DFT results

Compound; Space group; Method; Cell volume V (Z = 8) [Å³]
Nb2Se; C2/m; r²SCAN; 450.5